| Crystal | Symmetry | Functional | Volume of the unit cell [Å³] | Number of atoms in the cell | Volume per atom [Å³] |
|---|---|---|---|---|---|
| hexagonal Ag-Cu-Al compound AgCu2Al | P-6m2 | EAM (force field) | 58.52 | 4 | 14.63 |